Calculated properties

When Sc3Pt4In [Pmma] is calculated with DFT (r2SCAN), the bandwidth of hyperbolic dispersion is 0.00 eV, the C* value in CIELAB colour space is 26, the CIE L* is 74, the CIE a* is 11, the b* component in CIE L*a*b* color space is 24 and the lowest of the three principal plasma energies is 5.01 eV.
We ran DFT (r2SCAN) on NiPd4In5 [No. 123] and found that its bandwidth of hyperbolic dispersion is 0.00 eV, its C* value in CIELAB colour space is 1, its CIE L* is 73, its CIE a* is 0.00, its b* component in CIE L*a*b* color space is 1 and its lowest of the three principal plasma energies is 7.10 eV.
When Pd6Ag3Ge [No. 11] is calculated with DFT (r2SCAN), the bandwidth of hyperbolic dispersion is 0.00 eV, the C* value in CIELAB colour space is 5.1, the CIE L* is 82, the CIE a* is 0.00, the b* component in CIE L*a*b* color space is 5 and the lowest of the three principal plasma energies is 4.03 eV.
We ran DFT (r2SCAN) on Pd5ZnS [No. 123] and found that its bandwidth of hyperbolic dispersion is 0.00 eV, its C* value in CIELAB colour space is 4, its CIE L* is 82, its CIE a* is 1, its b* component in CIE L*a*b* color space is 4 and its lowest of the three principal plasma energies is 2.67 eV.
We ran DFT (r2SCAN) on DyNi4In [No. 216] and found that its bandwidth of hyperbolic dispersion is 0.00 eV, its C* value in CIELAB colour space is 5, its CIE L* is 76, its CIE a* is 3, its b* component in CIE L*a*b* color space is 4 and its lowest of the three principal plasma energies is 3.26 eV.
When Ca2In13Sb [P4/mmm] is calculated with r2SCAN+rVV10, the bandwidth of hyperbolic dispersion is 0.00 eV, the C* value in CIELAB colour space is 2, the CIE L* is 94, the CIE a* is 0.00, the b* component in CIE L*a*b* color space is 2 and the lowest of the three principal plasma energies is 5.23 eV.
When LiGe [No. 141] is calculated with DFT (r2SCAN), the bandwidth of hyperbolic dispersion is 0.00 eV, the C* value in CIELAB colour space is 0.0, the CIE L* is 81, the CIE a* is 0.00, the b* component in CIE L*a*b* color space is 0.0 and the lowest of the three principal plasma energies is 5.46 eV.